Computed values

formula & symmetry & case & functional & remark & result \\
\hline
hexagonal Nb3SnB2 & No. 194 & - & r²SCAN & - & minimum niobium–boron bond distance d_min 2.24 angstrom; minimum niobium–tin bond distance d_min 2.96 angstrom \\
monoclinic C13H13NO2 & No. 4 & - & r2SCAN+rVV10 & - & elastic tensor component C44 5.1 GPa; elastic tensor component C55 7.7 GPa; elastic tensor component C66 6.0 GPa; elastic tensor component C15 -5.0 GPa; elastic tensor component C25 0.3 GPa; elastic tensor component C35 -4.6 GPa \\
HfZr3S6 & C2/m & - & HSE06 & - & calculated band gap 0.00 eV \\
beta-Ga2O3 & No. 12 & Ti(Ga)-O(i) & HSE06 & - & binding energy of the complex (isolated defects minus complex) for Fermi level at the host's own trapped hole's level -0.50 eV; binding energy of the complex (isolated defects minus complex) for Fermi energy at mid-gap 0.25 eV; binding energy of the complex (isolated defects minus complex) for Fermi energy at the conduction band edge 1.29 eV; binding energy of the complex (isolated defects minus complex) for neutral defects 1.08 eV \\
tetragonal MgPdPtZn & No. 119 & - & r²SCAN & - & ΔHf -0.73 eV per atom \\
monoclinic ScNb2C2 & No. 15 & - & r²SCAN & - & lightness in the CIE L*a*b* color space 73; CIELAB a* 1; CIELAB yellow-blue coordinate b* 4; chroma in the CIE L*a*b* colour space 5 \\
In3AlO6 & R-3 & Si on Al's site, site 3a at 0 0 0 & r2SCAN with HSE06 band edges & further charges may be stable & (+1/0) CTL above the VBM 3.31 eV; (+1/0) CTL below the CBM 0.03 eV \\
CsRbHfBr6 & P-31c & - & r2SCAN+rVV10 & - & electric field gradient Vzz at Cs 4.56 ×10²¹ V/m²; quadrupole asymmetry parameter for cesium 0.00; absolute value of the nuclear quadrupole coupling constant of cesium 0.378 MHz; frequency of the uppermost Cs NQR line 0.081 MHz; electric field gradient Vzz at Rb 2.23 ×10²¹ V/m²; quadrupole asymmetry parameter for rubidium 0.00 \\
In0.3125Al0.0625Ga0.625P/In0.3125Ga0.6875As0.5625P0.4375 interface on a (001) GaAs substrate & - & - & HSE06 with spin–orbit coupling & - & CBM of In0.3125Ga0.6875As0.5625P0.4375 relative to In0.3125Al0.0625Ga0.625P -0.315 eV; VBM of In0.3125Al0.0625Ga0.625P relative to In0.3125Ga0.6875As0.5625P0.4375 -0.321 eV; calculated energy gap of In0.3125Al0.0625Ga0.625P 2.021 eV; calculated energy gap of In0.3125Ga0.6875As0.5625P0.4375 1.385 eV \\
ilmenite-type TiSnO3 & No. 148 & electron transport & r2SCAN with spin–orbit coupling & The undoped crystal's own electrons and holes change the coefficient by 10 μV/K or more up to 10¹⁸ per cm³ at 900 K, and the second set's often at heavier doping and lower temperature too. Those values hang on the gap, and on giving electrons and holes the same relaxation time. r2SCAN usually makes a gap too narrow. HSE06 gives these bands a gap of 1.88 eV & Seebeck coefficient at 300 K and a carrier concentration of 1e+18 cm⁻³ -744 μV K⁻¹; Seebeck coefficient at 300 K and a carrier concentration of 1e+19 cm⁻³ -545 μV K⁻¹; Seebeck coefficient at 300 K and a carrier concentration of 1e+20 cm⁻³ -347 μV K⁻¹; Seebeck coefficient at 300 K and a carrier concentration of 1e+21 cm⁻³ -150 μV K⁻¹ \\
ScPtSi3 & Cmmm & - & r²SCAN & - & lightness in the CIE L*a*b* color space 75; CIELAB a* 4; CIELAB yellow-blue coordinate b* -2; chroma in the CIE L*a*b* colour space 4 \\
hexagonal ScMgAg & No. 189 & - & r²SCAN & - & ωp 3.82 eV; root-mean-square Fermi velocity 3.70 ×10⁵ m/s; electrical resistivity times electron MFP 13.9 ×10⁻¹⁶ Ω m²; ωp,min 3.27 eV; largest principal value of ωp 4.72 eV; best-axis ρλ 8.77 ×10⁻¹⁶ Ω m² \\